{"compound": "NbCrO5", "space_group": "P2_1/m, monoclinic", "method": "r²SCAN+U+rVV10", "remark": "the magnetic order is undecided", "magnetic moment [μB/formula unit]": 1.00}